Calculations on TlAgPuBr6 (P-31c, no. 163) with r2SCAN+rVV10 shifted to the HSE06 gap yield a computed absorption onset relative to the band gap of 0.13 eV, a direct absorption onset at α = 10 μm⁻¹ of 3.70 eV, an α_direct at λ = 589 nm of 1.8 per μm and an ideal solar cell efficiency for a 0.5 μm thick absorber with direct absorption only of 28.2 %.